Simulation summary

Crystal, Space group, Theory, Remark, Energy of mixing from RbCl2 and RbI2 in the I4/mmm structure [meV/atom]
Rb4I7Cl, Amm2, DFT-LDA, doubtful: the cell and its end members may not have kept one structure, 23.02